Computed values

TaRu2Zn in Fm-3m, #225
functional: r2SCAN meta-GGA
formation energy per atom: -0.40 eV per atom

Rb2TeBr4I2 in I4/m, #87
functional: DFT-LDA
formation energy per atom: -1.29 eV per atom

Sc2Ir5SnSi2 in P4/mbm
functional: r2SCAN meta-GGA
formation energy per atom: -0.89 eV per atom

C8H16CuIN4S2 in C2/c
functional: r2SCAN+rVV10
formation energy per atom: -0.15 eV per atom

YZnSi in P-6m2, #187
functional: r2SCAN meta-GGA
formation energy per atom: -0.72 eV per atom

LaCuAu2 in Cmcm
functional: vdW-DF3-opt2
remark: doubtful: it includes the strain energy of another functional's geometry
formation energy per atom: -0.52 eV per atom

Lu5Si3 in P63/mcm, #193
functional: SCAN
formation energy per atom: -0.73 eV per atom

C18H16F4N2 in P-1, #2
functional: r2SCAN+rVV10
formation energy per atom: -0.22 eV per atom

Tm2BiO2 in I4/mmm, #139
functional: r2SCAN meta-GGA
formation energy per atom: -3.01 eV per atom

Mn3CTe in P-4m2, #115
functional: r2SCAN meta-GGA
formation energy per atom: -0.07 eV per atom

Ca2LaInN in P4/mmm, #123
functional: r2SCAN meta-GGA
formation energy per atom: -0.91 eV per atom

Eu3Y(PO4)4 in Cm, #8
functional: r2SCAN meta-GGA
formation energy per atom: -3.05 eV per atom

GdLuO3 in R-3, #148
functional: r2SCAN meta-GGA
formation energy per atom: -3.74 eV per atom

MgMn2Br6 in C2/m
functional: r2SCAN+U+rVV10
formation energy per atom: -1.41 eV per atom

Ag2TeSe4 in Pbam, #55
functional: r2SCAN+rVV10
formation energy per atom: 0.01 eV per atom

Nb15Mo in Cmmm, #65
functional: r2SCAN meta-GGA
formation energy per atom: -0.01 eV per atom